| compound | space group | method | formation energy per atom [eV per atom] |
|---|---|---|---|
| tetragonal BiOI | P4/nmm | HSE06+D3 | -1.00 |